Simulation summary

Crystal  System  Functional  Remark  Result
Ru2Si/Si(100) contact, with Sb segregated at the interface  -  r2SCAN with HSE06 band edges  this method failed its lab check  Schottky barrier Φ_n 0.46 eV; Schottky barrier Φ_p 0.66 eV
NbN on AlAs(001)  -  r2SCAN with HSE06 band edges  this method failed a lab check: a barrier's change between two contacts on one III–V crystal; this method failed a lab check: a barrier's change between two nitrides or other such compounds on Si or Ge  Schottky barrier Φ_n 0.97 eV; Schottky barrier Φ_p 1.03 eV
Ti(11-20)–monolayer InSe interface  -  r2SCAN+rVV10 with HSE06 band edges  the sheet didn't stay whole; this method failed a lab check: a barrier's change between two contacts, against spectra  Schottky barrier Φ_n 0.990 eV; Schottky barrier Φ_p 1.42 eV
1T-TaS2–monolayer PdS2 interface  -  r2SCAN+rVV10 with HSE06 band edges  this method failed a lab check: a barrier's change between two contacts, against spectra  Schottky barrier Φ_n 1.158 eV; Schottky barrier Φ_p 1.079 eV
a-Zr0.8Ti0.2O1.45N0.36/4H-SiC heterojunction  -  r2SCAN with hybrid band edges  a learned potential made the glass; this method failed a lab check: barrier for electrons  conduction band offset (CBO, barrier for electrons) -0.274 eV
P4/mmm NbIr(110) deposited on Fm-3m GeTe(110)  -  r2SCAN+rVV10 with HSE06 band edges  this method failed a lab check: a barrier's change between two metals on one substrate  Schottky barrier Φ_n 0.22 eV; Schottky barrier Φ_p 0.06 eV
LiNbO3(11−20)/Pd(111) interface  -  r2SCAN+rVV10 with HSE06 band edges  -  Schottky barrier Φ_n 1.37 eV
Fm-3m TiN(100) on P63mc CdS(10-10)  -  r2SCAN+rVV10 with HSE06 band edges  this method failed a lab check: a barrier's change between two metals on one substrate  Schottky barrier Φ_n 0.00410 eV; Schottky barrier Φ_p 2.19 eV
Er3Si5 on Si(111), with segregated Au  -  r2SCAN with HSE06 band edges  this method failed its lab check; 4f levels left out  Schottky barrier Φ_n 0.19 eV; Schottky barrier Φ_p 0.93 eV
HfH2/diamond(110) contact  -  r2SCAN with HSE06 band edges  this method failed its lab check  Schottky barrier Φ_n 4.39 eV; Schottky barrier Φ_p 0.91 eV
Fd-3m Ti2C(111) deposited on Fm-3m CaF2(111)  -  r2SCAN+rVV10 with HSE06 band edges  this method failed a lab check: a barrier's change between two metals on one substrate  Schottky barrier Φ_n 1.99 eV; Schottky barrier Φ_p 7.50 eV
substitutional Bi on the Si site at the Y3Si5(0001)/Si(111) interface  1.3·10¹⁴ at./cm²  r2SCAN meta-GGA  the Fermi level reaches a band edge; a lone dopant may differ; an idealized interface; this method failed its lab check  electron barrier height 0.03 eV; Schottky barrier height for holes 0.75 eV
NaF(001)/Sn(100) interface  -  r2SCAN+rVV10 with HSE06 band edges  -  Schottky barrier Φ_n 4.10 eV
Fd-3m LaNi2(110) deposited on P-3m1 Mg3Nb6O11(11-20)  -  r2SCAN+rVV10 with HSE06 band edges  this method failed a lab check: a barrier's change between two metals on one substrate  Schottky barrier Φ_n 0.228 eV; Schottky barrier Φ_p 0.954 eV
PdGa/c-BN(001) contact  -  r2SCAN with HSE06 band edges  this method failed its lab check  Schottky barrier Φ_n 3.75 eV; Schottky barrier Φ_p 2.03 eV
Pt2Si/Si(110) contact, with In segregated at the interface  -  r2SCAN with HSE06 band edges  this method failed its lab check  Schottky barrier Φ_n 0.70 eV; Schottky barrier Φ_p 0.41 eV
CoSi2 on GaSb(110)  -  r2SCAN with HSE06 band edges  this method failed a lab check: a barrier's change between two contacts on one III–V crystal; this method failed a lab check: a barrier's change between two nitrides or other such compounds on Si or Ge  Schottky barrier Φ_n 0.36 eV; Schottky barrier Φ_p 0.17 eV
P6/mmm YGa2(0001) deposited on I-42m Zr3GeO8(001)  -  r2SCAN+rVV10 with HSE06 band edges  this method failed a lab check: a barrier's change between two metals on one substrate  Schottky barrier Φ_n 0.784 eV; Schottky barrier Φ_p 4.93 eV
monolayer ZrS2 on TiN(110)  -  r2SCAN+rVV10 with HSE06 band edges  this method failed a lab check: a barrier's change between two contacts, against spectra  Schottky barrier Φ_n 0.316 eV; Schottky barrier Φ_p 1.67 eV
I4/m Ti4O5(101) deposited on Pmn2_1 Ag3AsS4(010)  -  r2SCAN+rVV10 with HSE06 band edges  this method failed a lab check: a barrier's change between two metals on one substrate  Schottky barrier Φ_n 1.11 eV; Schottky barrier Φ_p 0.482 eV
BaSO4(001)/Pt(111) interface  -  r2SCAN+rVV10 with HSE06 band edges  -  Schottky barrier Φ_n 4.84 eV
Co(10-10)–monolayer SnO interface  -  r2SCAN+rVV10 with HSE06 band edges  the sheet didn't stay whole; this method failed a lab check: a barrier's change between two contacts, against spectra  Schottky barrier Φ_n 1.796 eV; Schottky barrier Φ_p 2.192 eV
Si(110)/NiSi2(110) heterointerface with B atoms occupying Si sites  1.59·10¹⁴ at./cm²  HSE06 hybrid DFT  a nearly equal site gives another shift; an idealized interface; the same calculation in r2SCAN failed its lab check  electron barrier height 0.89 eV; Schottky barrier height for holes 0.26 eV
Y(0001)–monolayer MoSSe (Se side down) interface  -  r2SCAN+rVV10 with HSE06 band edges  this method failed a lab check: a barrier's change between two contacts, against spectra  Schottky barrier Φ_n 0.655 eV; Schottky barrier Φ_p 1.29 eV